r²SCAN predicts that the Co-Ni compound CoNi (space group #141) has an energy above the convex hull of 17 meV atom⁻¹, a cohesive energy per atom of 4.70 eV per atom, an electronic density of states at the Fermi level N(EF) of 0.76 per eV per atom, a bare Sommerfeld coefficient of 3.60 mJ/(mol K²) and a D_calc of 9.19 g/cm^3.
r²SCAN+U gives double perovskite CrFeLa2O6 (space group #14) a vibrational entropy at 50 K of 13 J/(mol K), a vibrational entropy at 100 K of 51 J/(mol K), a vibrational entropy at 200 K of 137 J/(mol K), a vibrational entropy at 298 K of 210 J/(mol K), a vibrational entropy at 600 K of 364 J/(mol K) and a vibrational entropy at 1000 K of 486 J/(mol K).